Calculated properties

r²SCAN+U+rVV10 predicts that VCeTlCl₆ (space group P3̄1c) has a formation energy of -1.92 eV per atom. r2SCAN predicts that stillwellite-type SrBPO<sub>5</sub> has an elastic constant (C11) of 178 GPa, an elastic constant (C12) of 64.6 GPa, an elastic constant (C13) of 40.4 GPa, an elastic constant (C33) of 240 GPa, an elastic constant (C44) of 50.5 GPa and an elastic constant (C14) of 0.5 GPa.